Computed values

[DFT-r2SCAN] calcium ruthenium tin silicide (Ca2Ru2SnSi) [P4mm]: energy above hull (E_hull) = 70 meV atom⁻¹, cohesive energy = 4.69 eV atom⁻¹, density of states at the Fermi level = 0.34 per eV per atom, unrenormalized Sommerfeld coefficient γ0 = 4.86 mJ/(mol K²), ρ = 5.40 g/cm3, ΔEf with SOC = -0.573 eV atom⁻¹
[DFT-r2SCAN] Sc2RuGa3 intermetallic [P63/mmc]: energy above hull (E_hull) = 0.0 meV atom⁻¹, cohesive energy = 4.52 eV atom⁻¹, density of states at the Fermi level = 0.59 per eV per atom, unrenormalized Sommerfeld coefficient γ0 = 8.34 mJ/(mol K²), ρ = 6.66 g/cm3
[DFT-r2SCAN] Ti5Zn2Al intermetallic [I4/mmm]: energy above hull (E_hull) = 13 meV atom⁻¹, cohesive energy = 4.01 eV atom⁻¹, density of states at the Fermi level = 0.63 per eV per atom, unrenormalized Sommerfeld coefficient γ0 = 11.92 mJ/(mol K²), ρ = 5.13 g/cm3
[DFT-r2SCAN] chromium nickel phosphide (CrNiP) [P-62m]: energy above hull (E_hull) = 19 meV atom⁻¹, cohesive energy = 4.43 eV atom⁻¹, density of states at the Fermi level = 0.24 per eV per atom, unrenormalized Sommerfeld coefficient γ0 = 1.71 mJ/(mol K²), ρ = 6.57 g/cm3
[DFT-r2SCAN] lanthanum gold gallium germanide (La2Au4Ga3Ge) [P-4m2]: energy above hull (E_hull) = 23 meV atom⁻¹, cohesive energy = 4.12 eV atom⁻¹, density of states at the Fermi level = 0.46 per eV per atom, unrenormalized Sommerfeld coefficient γ0 = 10.9 mJ/(mol K²), ρ = 10.7 g/cm3, ΔEf with SOC = -0.747 eV atom⁻¹
[DFT-r2SCAN] SrCuZn6 intermetallic [P4/mmm]: energy above hull (E_hull) = 110 meV atom⁻¹, cohesive energy = 1.94 eV atom⁻¹, density of states at the Fermi level = 0.41 per eV per atom, unrenormalized Sommerfeld coefficient γ0 = 7.68 mJ/(mol K²), ρ = 6.22 g/cm3
[DFT-r2SCAN] titanium palladium carbide (Ti6PdC4) [Cmcm]: energy above hull (E_hull) = 24 meV atom⁻¹, cohesive energy = 6.57 eV atom⁻¹, density of states at the Fermi level = 0.35 per eV per atom, unrenormalized Sommerfeld coefficient γ0 = 9.1 mJ/(mol K²), ρ = 5.57 g/cm3
[DFT-r2SCAN] SrAuIn intermetallic [P-62m]: energy above hull (E_hull) = 20 meV atom⁻¹, cohesive energy = 3.26 eV atom⁻¹, density of states at the Fermi level = 0.53 per eV per atom, unrenormalized Sommerfeld coefficient γ0 = 3.75 mJ/(mol K²), ρ = 8.39 g/cm3, ΔEf with SOC = -0.733 eV atom⁻¹